Ba9Sc2Hf6O23F2 in I-4m2 by HSE06 => calculated least direct gap 5.27 eV